Computed values

[PBEsol+DMFT] CoZrSi (space group No. 62): electronic heat capacity coefficient γ = 5.652 mJ/(mol K²)
[r2SCAN meta-GGA] UScLiS4 (space group No. 74): energy above hull = 30 meV/atom, cohesive energy = 5.17 eV/atom, states at Fermi level = 0.11 per eV per atom, unenhanced Sommerfeld coefficient = 1.82 mJ/(mol K²), density = 4.23 g/cm³, formation energy with spin-orbit coupling = -1.907 eV/atom
[r2SCAN meta-GGA] RhFeAs (space group No. 11): energy above hull = 141 meV/atom, cohesive energy = 4.57 eV/atom, states at Fermi level = 0.25 per eV per atom, unenhanced Sommerfeld coefficient = 1.74 mJ/(mol K²), density = 9.40 g/cm³
[r2SCAN meta-GGA] Ru2Ba5O9Br2 (space group No. 194): isochoric heat capacity (50 K) = 130 J/(mol K), isochoric heat capacity (100 K) = 232 J/(mol K), isochoric heat capacity (200 K) = 335 J/(mol K), isochoric heat capacity (298 K) = 382 J/(mol K), isochoric heat capacity (600 K) = 428 J/(mol K), isochoric heat capacity (1000 K) = 441 J/(mol K)
[r²SCAN+U] Fe3O10P2 (space group No. 14): vibrational entropy (50 K) = 14 J/(mol K), vibrational entropy (100 K) = 56 J/(mol K), vibrational entropy (200 K) = 158 J/(mol K), vibrational entropy (298 K) = 248 J/(mol K), vibrational entropy (600 K) = 453 J/(mol K), vibrational entropy (1000 K) = 628 J/(mol K)
[r²SCAN, quasi-harmonic to first order, at constant pressure, with the electrons' part, if any] SnPbZn12Nd4Ge4 (space group No. 6): heat capacity at constant pressure at 300 K by r2SCAN = 552 J/(mol K)
[r²SCAN+U] Cr2Ca3O7 (space group No. 36): isochoric heat capacity (50 K) = 25 J/(mol K), isochoric heat capacity (100 K) = 89 J/(mol K), isochoric heat capacity (200 K) = 185 J/(mol K), isochoric heat capacity (298 K) = 233 J/(mol K), isochoric heat capacity (600 K) = 280 J/(mol K), isochoric heat capacity (1000 K) = 292 J/(mol K)
[r2SCAN meta-GGA] Fe2C2N3H3F5 (space group No. 15): energy above hull = 98 meV/atom, cohesive energy = 4.57 eV/atom, states at Fermi level = 0.17 per eV per atom, unenhanced Sommerfeld coefficient = 6.0 mJ/(mol K²), density = 2.85 g/cm³